Mg$_{2}$NbN$_{3}$ (C2/c, no. 15) was studied in r2SCAN shifted to the HSE06 gap, where its theoretical onset energy in excess of the band gap E$_{g}$ equals 0.72 eV, its photon energy at which the direct absorption coefficient reaches 10 μm⁻¹ equals 3.22 eV, its direct absorption coefficient at 589 nm equals 0.00 per μm and its theoretical maximum power conversion efficiency of a 0.5 μm thick solar cell from direct absorption equals 3.1 %.

La4MgTi3O12 (P-1) was studied in r2SCAN+U shifted to the HSE06 gap, where its theoretical onset energy in excess of the band gap E$_{g}$ equals 0.14 eV, its photon energy at which the direct absorption coefficient reaches 10 μm⁻¹ equals 1.82 eV and its theoretical maximum power conversion efficiency of a 0.5 μm thick solar cell from direct absorption equals 26.6 %.

Within r2SCAN+rVV10 shifted to the HSE06 gap, InSbS$_{3}$ (C2/m, no. 12) is found to have a theoretical onset energy in excess of the band gap E$_{g}$ of 0.29 eV, a photon energy at which the direct absorption coefficient reaches 10 μm⁻¹ of 2.58 eV, a direct absorption coefficient at 589 nm of 2.6 per μm and a theoretical maximum power conversion efficiency of a 0.5 μm thick solar cell from direct absorption of 19.2 %.

Within r2SCAN+rVV10 shifted to the HSE06 gap, C$_{30}$H$_{26}$N$_{12}$S$_{2}$ (P-1, no. 2) is found to have a theoretical onset energy in excess of the band gap E$_{g}$ of 0.01 eV, a photon energy at which the direct absorption coefficient reaches 10 μm⁻¹ of 3.51 eV, a direct absorption coefficient at 589 nm of 1.0 per μm and a theoretical maximum power conversion efficiency of a 0.5 μm thick solar cell from direct absorption of 18.7 %.

Within r2SCAN+rVV10 shifted to the HSE06 gap, C$_{12}$H$_{40}$As$_{2}$Mn$_{3}$N$_{8}$S$_{8}$ (P-1, no. 2) is found to have a theoretical onset energy in excess of the band gap E$_{g}$ of 0.54 eV, a photon energy at which the direct absorption coefficient reaches 10 μm⁻¹ of 4.43 eV, a direct absorption coefficient at 589 nm of 0.00 per μm and a theoretical maximum power conversion efficiency of a 0.5 μm thick solar cell from direct absorption of 6.2 %.

Cs$_{3}$Ba$_{2}$NpS$_{6}$ (C2/m, no. 12) was studied in r2SCAN+rVV10 shifted to the HSE06 gap, where its theoretical onset energy in excess of the band gap E$_{g}$ equals 0.41 eV and its photon energy at which the direct absorption coefficient reaches 10 μm⁻¹ equals 2.70 eV.

Within r2SCAN+rVV10 shifted to the HSE06 gap, KHfCl$_{14}$ (P1, no. 1) is found to have a theoretical onset energy in excess of the band gap E$_{g}$ of 0.01 eV, a photon energy at which the direct absorption coefficient reaches 10 μm⁻¹ of 1.27 eV and a theoretical maximum power conversion efficiency of a 0.5 μm thick solar cell from direct absorption of 30.6 %.

Na$_{3}$MnIn$_{3}$S$_{8}$ (R-3m, no. 166) was studied in r2SCAN shifted to the HSE06 gap, where its theoretical onset energy in excess of the band gap E$_{g}$ equals 0.21 eV, its photon energy at which the direct absorption coefficient reaches 10 μm⁻¹ equals 2.15 eV, its direct absorption coefficient at 589 nm equals 9.0 per μm and its theoretical maximum power conversion efficiency of a 0.5 μm thick solar cell from direct absorption equals 26.3 %.

BaP3 (P21/c) was studied in r2SCAN+rVV10 shifted to the HSE06 gap, where its theoretical onset energy in excess of the band gap E$_{g}$ equals 0.23 eV, its photon energy at which the direct absorption coefficient reaches 10 μm⁻¹ equals 2.50 eV, its direct absorption coefficient at 589 nm equals 0.00 per μm and its theoretical maximum power conversion efficiency of a 0.5 μm thick solar cell from direct absorption equals 15.9 %.

Within r2SCAN+rVV10 shifted to the HSE06 gap, Rb$_{2}$SrPaS$_{4}$ (P2/m, no. 10) is found to have a theoretical onset energy in excess of the band gap E$_{g}$ of 0.18 eV, a photon energy at which the direct absorption coefficient reaches 10 μm⁻¹ of 4.80 eV, a direct absorption coefficient at 589 nm of 0.54 per μm and a theoretical maximum power conversion efficiency of a 0.5 μm thick solar cell from direct absorption of 13.5 %.

platinum diselenide (R-3m, no. 166) was studied in r2SCAN+rVV10 shifted to the HSE06 gap, where its theoretical onset energy in excess of the band gap E$_{g}$ equals 0.67 eV, its photon energy at which the direct absorption coefficient reaches 10 μm⁻¹ equals 1.56 eV, its direct absorption coefficient at 589 nm equals 49 per μm and its theoretical maximum power conversion efficiency of a 0.5 μm thick solar cell from direct absorption equals 6.9 %.

LiS2 (P21/c) was studied in r2SCAN shifted to the HSE06 gap, where its theoretical onset energy in excess of the band gap E$_{g}$ equals 0.25 eV, its photon energy at which the direct absorption coefficient reaches 10 μm⁻¹ equals 3.41 eV, its direct absorption coefficient at 589 nm equals 0.00 per μm and its theoretical maximum power conversion efficiency of a 0.5 μm thick solar cell from direct absorption equals 4.7 %.